First-principles data

| Compound | Space group | Theory | Calculated direct band gap with SOC [eV] |
|---|---|---|---|
| BaHgCr2O8 | R-3 | r²SCAN | 2.48 |
| IrAsS | Pca21 | r²SCAN | 2.22 |